{"formula": "triclinic C12H10N4O3", "sg": "P-1, No. 2", "xc": "r2SCAN+rVV10", "hole mass (at 5° from [1−11]) [m_e]": 3.4, "hole mass (at 14° from a) [m_e]": 4.4}
{"formula": "monoclinic LiAg2PaS4", "sg": "P2/m, No. 10", "xc": "DFT (r2SCAN)", "energy above hull [meV/atom]": 22, "cohesive energy [eV/atom]": 4.30, "density [g/cm³]": 5.98, "formation energy with spin-orbit coupling [eV/atom]": -1.116}
{"formula": "TlPtSe", "sg": "C2/m", "xc": "hybrid DFT (HSE06)", "calculated band gap [eV]": 0.00}
{"formula": "2H-MoS2", "sg": "P6_3/mmc, No. 194", "case": "Ba_Mo center, under the most favorable growth conditions for the defect", "xc": "r2SCAN+rVV10 with HSE06 band edges", "remark": "further charges may be stable", "formation energy with Fermi level in mid gap [eV]": 7.71}
{"formula": "SnGeTe3", "sg": "P-31m", "xc": "r2SCAN+rVV10", "vibrational free energy (50 K) [meV/atom]": 19, "vibrational free energy (100 K) [meV/atom]": 11, "vibrational free energy (200 K) [meV/atom]": -20, "vibrational free energy (298 K) [meV/atom]": -62, "vibrational free energy (600 K) [meV/atom]": -234, "vibrational free energy (1000 K) [meV/atom]": -523}
{"formula": "orthorhombic Sn(PO4)F", "sg": "Pnma, No. 62", "xc": "DFT (r2SCAN)", "remark": "without LO-TO splitting", "highest zone-center phonon [cm⁻¹]": 1178}
{"formula": "cubic ScCuZnAl", "sg": "F-43m, No. 216", "xc": "hybrid DFT (HSE06)", "volume [Å³ per atom]": 15.6}
{"formula": "tetragonal Sr2MgIr3Ga4", "sg": "P-4m2, No. 115", "xc": "DFT (r2SCAN)", "unscreened plasma energy of free electrons [eV]": 3.76, "least unscreened plasma energy over polarisations [eV]": 2.73, "lowest plasmon [eV]": 13.53, "plasmonic quality −ε1/ε2 at 633 nm": 0.34, "sunlight absorbed by an opaque piece [%]": 36, "daylight through a 10 nm film [%]": 27}